* BaAg2CuTe3 in C2/m, interstitial Li: DFT-r2SCAN binding energy of a single interstitial Li atom 0.88 eV, single-Li insertion potential 0.88 V, V(host + one Li atom) − V(host) 13.8 Å³, Li-induced change in net cell magnetic moment (one atom added) 0.00 μ_B